Calculated properties

With r²SCAN+U, we obtain for Ac2Ni2O5 [P4/mmm] a net moment per formula unit of 0.00 μB.
Calculations on Cu₆La₅ [Cmmm, No. 65] with r2SCAN (remark: the magnetic order is undecided) yield a magnetic moment of 1.00 μB per formula unit.
Calculations on Zr₂HfSb₃ [Cmcm, No. 63] with r2SCAN yield a total magnetic moment per formula unit of 0.2 μB.
Calculations on AsTeS₂ [P1, No. 1] with vdW-DF3-opt2 yield a total magnetic moment per formula unit of 0.00 μB.
Calculations on Ni₃Co₄Ru [Pmmm, No. 47] with MS0 (remark: another spin order may be lower) yield a net magnetic moment per formula unit of 9.45 μB.
With r2SCAN, we obtain for NaIrS2 [R3m] a net magnetic moment of 0.00 μB/formula unit.
With PBEsol, we obtain for U5Ge3 [I4/mcm] a net moment of 0.00 μB per formula unit.
Calculations on RuTi₂Sr₃O₉ [P-3m1, No. 164] with r2SCAN yield a net magnetic moment of 2.00 μB per formula unit.
With BLYP, we obtain for V₃AlO₆ [R3, No. 146] (remark: other calculations of this phase find no net moment) a net magnetic moment of 6.00 μB per formula unit.
Calculations on MgMn₈Ta₃ [P3m1, No. 156] with PBEsol (remark: another spin order may be lower) yield a total magnetic moment per formula unit of 0.81 μB.
Calculations on Fe₂LiF₆ [P321, No. 150] with r2SCAN (remark: the magnetic order is undecided) yield a magnetic moment of 5.98 μB per formula unit.
Calculations on NiSr₂O₄ [Pbam, No. 55] with r2SCAN yield a net magnetic moment of 0.00 μB per formula unit.
Calculations on monoclinic NiNaO₂ with HSE06 (remark: in its own antiferromagnetic order) yield a net moment of 0.00 μB/formula unit.
With r2SCAN, we obtain for Zn₄Ag₅V [P4/mmm, No. 123] (remark: another spin order may be lower) a total magnetic moment of 2.06 μB/formula unit.
Calculations on ZnBa₂Sb [Fm-3m, No. 225] with r2SCAN yield a net moment of 0.00 μB per formula unit.
With PBEsol, we obtain for L12 Fe3Pt [Pm-3m] a net moment per formula unit of 8.10 μB.